First-principles data

Crystal, Space group, Theory, Result
In3GaAs4, "Pm, No. 6", PBEsol, unit cell volume 428.3 Å³; number of formula units Z 2
ZnNiO2, "R-3m, No. 166", PET-OMat-S (machine-learned potential), unit cell volume (hexagonal axes) 117.4 Å³; number of atoms in the cell 12
C9H14AgN3O5, "P-1, No. 2", r²SCAN+rVV10, unit cell volume 574.7 Å³; number of atoms in the cell 64
LuRh3B2, P6/mmm, r2SCAN, unit cell volume (Z = 1) 77.16 Å³
EuPd3B, "Pm-3m, No. 221", PBEsol+U, unit cell volume 79.85 Å³; number of atoms in the cell 5
AgCl2, Pbca, PBE, unit cell volume (12 atoms) 320.6 Å³
WFe2Al, "P4/mmm, No. 123", PBEsol, unit cell volume 48.37 Å³; number of atoms in the cell 4
IrNiPb4, "P4/mmm, No. 123", r2SCAN, unit cell volume 142.6 Å³; number of atoms in the cell 6